DFT results

SevenNet-l3i5 (machine-learned potential) predicts that AlGaHgSe₃Te (P1) has a volume of the conventional unit cell of 202.1 Å³ and a number of atoms in the cell of 7. r2SCAN predicts that intermetallic LiPd₇ (Fm3̄m) has a volume of the conventional unit cell of 467.5 Å³, a number of formula units Z of 4 and a volume per atom of 14.61 Å³.